Computed values

Task: estimate the r2SCAN+rVV10 with HSE06 band edges result for a phosphorus vacancy defect (VP) in orthorhombic silicon phosphide (space group Cmc2₁) (lattice site 4a (0 0.11 0.35), growth environment most favourable for its incorporation).
Answer: defect formation energy of the +1 charge state for E_F at the valence band edge 2.30 eV, defect formation energy of the 0 charge state for E_F at the valence band edge 2.52 eV, defect formation energy of the -1 charge state for E_F at the valence band edge 3.25 eV and defect formation energy of the -2 charge state for E_F at the valence band edge 5.43 eV

Task: estimate the r2SCAN+rVV10 with HSE06 band edges result for substitutional chromium on the magnesium site (CrMg) in rhombohedral MgCdTe₂ (space group R3m) (in the growth regime where the defect forms most readily).
Answer: defect formation energy of the +2 charge state for E_F at the valence band edge 0.63 eV, defect formation energy of the +1 charge state for E_F at the valence band edge 0.39 eV, defect formation energy of the 0 charge state for E_F at the valence band edge 0.90 eV and defect formation energy of the -1 charge state for E_F at the valence band edge 2.48 eV